Simulation summary

r2SCAN+U gives tetragonal CuCdO$_2$ (space group No. 123) a density of 7.52 g/cm³ and an energy above competing phases of 127 meV/atom.